FePO4-II, iron 2p core state, reference: LaFePO, in space group 129 by r2SCAN -> core-level binding energy shift due to initial-state effects 1.41 eV